Simulation summary

monoclinic KCaScS3 (space group P21/m, #11) by r2SCAN+rVV10 => volume of the conventional unit cell (12 atoms) 276.4 Å³
trigonal Cs2LiRhBr6 (space group P-3m1, #164) by HSE06 => volume of the conventional unit cell 330.7 Å³, number of formula units Z 1
CdCrF6 (space group R-3) by r2SCAN+U => volume of the conventional unit cell (hexagonal axes) 319.2 Å³, number of formula units Z 3
tetragonal CaSn2S3 (space group I4/mmm, #139) by LDA => volume of the conventional unit cell (12 atoms) 272.3 Å³